{"formula": "SiGe", "sg": "P63/mmc", "xc": "GFN1-xTB (tight binding)", "unit cell volume [Å³]": 74.34, "number of formula units Z": 2}
{"formula": "tetragonal SnOs₂Zr₃LaBaS", "sg": "No. 129", "xc": "r2SCAN", "unit cell volume [Å³]": 453.1, "number of atoms in the cell": 18}